Formula  Symmetry  Functional  Volume [Å³/atom]
SrSnSe2  P4/mmm  r2SCAN+rVV10  28.7